rhombohedral Li6MgHfO6 [R3] by DFT-r2SCAN => net magnetic moment μ 0.00 μB per atom
tetragonal ThN [P4/nmm] by DFT-r2SCAN (remark: the magnetic order is undecided) => net magnetic moment μ 0.30 μB per atom
monoclinic ZnNiGe2O6 [P21/c] by r2SCAN+U => net magnetic moment μ 0.00 μB per atom
cubic AcP [Fm-3m] by DFT-r2SCAN => net magnetic moment μ 0.00 μB per atom
rhombohedral YAg6F12 [R-3] by DFT-r2SCAN => net magnetic moment μ 0.16 μB per atom
tetragonal Sr5Ru2O9 [I4/mmm] by DFT-r2SCAN (remark: the magnetic order is undecided) => net magnetic moment μ 0.00 μB per atom
Gd3CuAg2O6 [C2/m] by DFT-HSE06 => net magnetic moment μ 1.75 μB per atom
Mn2CrTiS6 [R3] by HISS (remark: not the ground state) => net magnetic moment μ 1.20 μB per atom
triclinic C6H10CuLi2O11 [P-1] by r2SCAN+rVV10 => net magnetic moment μ 0.03 μB per atom
orthorhombic Mg4Fe6MoO16 [Fmm2] by PBE+U => net magnetic moment μ 0.00 μB per atom
Cu3Au-type PtNi3, (110) biaxial strain, ε = +1% by DFT-HSE06 (remark: doubtful: the cells may be in different spin or electronic states, so their differences needn't come from the stated change) => net magnetic moment μ 0.85 μB per atom; vs experiment: unstrained PtNi3 (Cu3Au type (L1_2), ordered, Pm-3m): saturation moment per atom = 0.38 μB (annealed, ordered; extrapolated to 0 K)
cubic InCr2Te4 [Fd-3m] by r2SCAN+rVV10 => net magnetic moment μ 0.97 μB per atom
monoclinic Ag2Bi4WO10 [Pc] by optB86b-vdW => net magnetic moment μ 0.00 μB per atom
hexagonal Ru6GeSi2 [P-62m], at the lattice parameters of Pd6GeSi2 by DFT-PBEsol => net magnetic moment μ 0.16 μB per atom
orthorhombic MnCo2Zn3 [Cmmm] by DFT-PBEsol => net magnetic moment μ 0.88 μB per atom
tetragonal Na4OsO5 [I4] by DFT-r2SCAN => net magnetic moment μ 0.20 μB per atom